Calculated properties

Compound	Space group	Theory	Intraband plasma frequency [eV]	rms electron group velocity at EF [×10⁵ m/s]	Product of electrical resistivity ρ and carrier mean free path λ [×10⁻¹⁶ Ω m²]	Lowest plasma frequency ωp [eV]	Largest principal plasma frequency [eV]	Figure of merit ρλ along the optimal transport axis [×10⁻¹⁶ Ω m²]
Hf2Ag3In2	C2/m, monoclinic	r²SCAN	3.54	4.11	17.9	3.20	3.79	14.9
TiMnB	P-62m, hexagonal	r²SCAN	3.72	3.90	15.2	1.74	5.96	6.41
Mg4Ag3Al	P4/mmm, tetragonal	r²SCAN	7.13	11.1	11.3	7.00	7.20	11.1
MnPd7	Cmmm	r²SCAN	5.11	4.25	10.9	4.83	5.37	9.78